Ca₃Fe₂Sn₇ intermetallic [Cmmm, no. 65] | r²SCAN | density: 5.86 g/cm^3
amorphous Ge₇Sb₁₉Te₄₄S₃₀ (at.%) | r²SCAN+rVV10 (remark: a learned potential made the glass) | density: 4.880 g/cm^3 | E: 20.212 GPa | mean coordination number: 2.433 | avg. bond length: 2.614 angstrom | ΔEf: -0.073 eV per atom